AuGeP [C2], (001) surface, ending in Ge over Au / DFT (r2SCAN) / work function 4.27 eV
W₇Mo [Im-3m], (110)-oriented surface, terminated by 4 W over W₃Mo / DFT (r2SCAN) / work function 4.87 eV
Co₃CdN [Pm-3m], (110)-oriented surface / DFT (r2SCAN) / work function 4.47 eV
La3Ga5TaO14 [P321], (10-10) surface, ending in Ga over O / DFT (r2SCAN) / work function 5.28 eV
Sc₃Rh₄Cu [R-3m], (10-11)-oriented surface, terminated by Rh over Sc, Rh, Sc, Rh and Sc / DFT (r2SCAN) / work function 3.71 eV
Zr2PdSb3 [P-4m2], (101) surface, ending in Sb over Sb and Zr / DFT (r2SCAN) / work function 4.69 eV
MgLaYAg [P4mm], (110)-oriented surface, 5.3 Å film / DFT (r2SCAN) / work function 3.60 eV
WPt5 [Cmmm], (010) surface, 11.7 Å film / DFT-PBEsol / work function 5.23 eV
Ni2Ga2Al, (11-20) film, about 8 Å thick (on the ordered crystal's own axes) / DFT-PBEsol / work function 4.78 eV
Ir₂AuZn₃ [Cmmm], (110)-oriented surface, terminated by Au over Zn / DFT (r2SCAN) / work function 4.71 eV
Ni₄GeAs [Pnma], (110)-oriented surface, no spin / DFT (r2SCAN) / work function 4.82 eV
V₂ZnN [R-3m], (11-20)-oriented surface, 8.6 Å film / DFT-PBEsol / work function 3.85 eV
Hf2Zr3C5 [C2/m], (100) surface, 9.5 Å film / DFT-PBEsol / work function 3.59 eV
Sc₂O [Fd-3m], (100)-oriented surface / DFT (r2SCAN) / work function 2.90 eV
MgMnCu2S4 [I-42m], (100) surface, 10.6 Å film / DFT (LDA) / work function 5.30 eV
RuBi₂ [Pnnm], (120)-oriented surface / r2SCAN+rVV10 / work function 4.16 eV